DFT results

Q: What does PBE+D3(BJ) give for SnSSe (Imm2)?
A: The volume of the conventional unit cell (Z = 8) is 550.0 Å³.